Simulation summary

Cs2K3TlCl6 in C2/m was studied in r²SCAN shifted to the HSE06 gap + spin-orbit coupling, where its refractive index at long wavelengths equals 1.65, its electronic permittivity equals 2.74, its refractive index at 589 nm equals 1.68, its birefringence at long wavelengths equals 0.011, its birefringence at 589 nm equals 0.013 and its Abbe number equals 32. Pb$_{3}$O$_{3}$H$_{2}$I$_{2}$ in C2/m was studied in r²SCAN shifted to the HSE06 gap + spin-orbit coupling, where its refractive index at long wavelengths equals 2.25, its electronic permittivity equals 5.05, its refractive index at 589 nm equals 2.41, its birefringence at long wavelengths equals 0.291, its birefringence at 589 nm equals 0.408 and its Abbe number equals 9.3. Within r²SCAN shifted to the HSE06 gap + spin-orbit coupling, Zr$_{3}$BiF$_{15}$ in P-1 is found to have a refractive index at long wavelengths of 1.62, an electronic permittivity of 2.64, a refractive index at 589 nm of 1.64, a birefringence at long wavelengths of 0.022, a birefringence at 589 nm of 0.023 and a Abbe number of 53. MgCa$_{2}$RaSi$_{2}$O$_{8}$ in P-3 was studied in r²SCAN shifted to the HSE06 gap, where its refractive index at long wavelengths equals 1.75, its electronic permittivity equals 3.07, its refractive index at 589 nm equals 1.77, its birefringence at long wavelengths equals 0.026, its birefringence at 589 nm equals 0.027 and its Abbe number equals 62. VBeSi$_{2}$O$_{6}$ in C2/c was studied in r²SCAN+U shifted to the HSE06 gap, where its refractive index at long wavelengths equals 1.69, its electronic permittivity equals 2.85, its refractive index at 589 nm equals 1.70, its birefringence at long wavelengths equals 0.024, its birefringence at 589 nm equals 0.025 and its Abbe number equals 64. MoCsCl$_{6}$ in R3m was studied in r²SCAN+U+rVV10 shifted to the HSE06 gap, where its refractive index at long wavelengths equals 2.05, its electronic permittivity equals 4.21, its refractive index at 589 nm equals 2.36, its onset of direct absorption at 1 per μm equals 1.50 eV, its theoretical onset above band gap equals 0.12 eV and its onset of direct absorption at 10 per μm equals 1.52 eV. Within r²SCAN+U shifted to the HSE06 gap, Y2V2O7 in Fd-3m is found to have a refractive index at long wavelengths of 2.28, an electronic permittivity of 5.22, a refractive index at 589 nm of 2.42, an onset of direct absorption at 1 per μm of 2.69 eV, a theoretical onset above band gap of 0.66 eV and an onset of direct absorption at 10 per μm of 2.76 eV. Within r²SCAN+rVV10 shifted to the HSE06 gap, NH4PbI3 in Pnma is found to have a refractive index at long wavelengths of 2.23, an electronic permittivity of 4.97, a refractive index at 589 nm of 2.38, a birefringence at long wavelengths of 0.055, a birefringence at 589 nm of 0.070 and a Abbe number of 11. C6H6LiNO4 in P21/c was studied in r²SCAN+rVV10 shifted to the HSE06 gap, where its refractive index at long wavelengths equals 1.77, its electronic permittivity equals 3.13, its refractive index at 589 nm equals 1.83, its birefringence at long wavelengths equals 0.499, its birefringence at 589 nm equals 0.596 and its Abbe number equals 15. C26H30O10 in P-1 was studied in r²SCAN+rVV10 shifted to the HSE06 gap, where its refractive index at long wavelengths equals 1.75, its electronic permittivity equals 3.07, its refractive index at 589 nm equals 1.82, its birefringence at long wavelengths equals 0.383, its birefringence at 589 nm equals 0.506 and its Abbe number equals 12. Na$_{5}$AlO$_{4}$ (pentasodium aluminate) in Pmmn was studied in r²SCAN shifted to the HSE06 gap, where its refractive index at long wavelengths equals 1.56, its electronic permittivity equals 2.44, its refractive index at 589 nm equals 1.59, its birefringence at long wavelengths equals 0.022, its birefringence at 589 nm equals 0.024 and its Abbe number equals 29. Within r²SCAN+rVV10 shifted to the HSE06 gap, SnBa$_{2}$AsP in P2$_{1}$/m is found to have a refractive index at long wavelengths of 3.54, an electronic permittivity of 12.5, a refractive index at 589 nm of 3.98, a birefringence at long wavelengths of 0.615, a birefringence at 589 nm of 1.030 and an onset of direct absorption at 1 per μm of 0.64 eV. Within r²SCAN shifted to the HSE06 gap + spin-orbit coupling, Ac2NTeF in I-4m2 is found to have a refractive index at long wavelengths of 2.53, an electronic permittivity of 6.38, a refractive index at 589 nm of 2.73, a birefringence at long wavelengths of 0.063, a birefringence at 589 nm of 0.121 and an onset of direct absorption at 1 per μm of 2.50 eV. HoBaLiS$_{3}$ in Cmcm was studied in r²SCAN shifted to the HSE06 gap, where its refractive index at long wavelengths equals 2.25, its electronic permittivity equals 5.07, its refractive index at 589 nm equals 2.35, its birefringence at long wavelengths equals 0.054, its birefringence at 589 nm equals 0.070 and its Abbe number equals 16. K2Ca2USe6 in C2/m was studied in r²SCAN+rVV10 shifted to the HSE06 gap, where its refractive index at long wavelengths equals 2.27, its electronic permittivity equals 5.14, its refractive index at 589 nm equals 2.55, its birefringence at long wavelengths equals 0.143, its birefringence at 589 nm equals 0.283 and its onset of direct absorption at 1 per μm equals 2.48 eV. Within r²SCAN+U shifted to the HSE06 gap, MoSnKF$_{6}$ in P3 is found to have a refractive index at long wavelengths of 1.70, an electronic permittivity of 2.90, a refractive index at 589 nm of 1.74, a birefringence at long wavelengths of 0.071, a birefringence at 589 nm of 0.082 and a Abbe number of 27.